First-principles data

Calculations on Nb replacing vanadium in O9Se2V2 [#14] (on the 4e position, fractional coordinates 0.39, 0.13, 0.63) with r²SCAN+rVV10 with HSE06 band edges yield a number of singly occupied orbitals in the +3 charge state of 1, a number of singly occupied orbitals in the +2 charge state of 0.00, a number of singly occupied orbitals in the +1 charge state of 1 and a number of singly occupied orbitals in the 0 charge state of 0.00.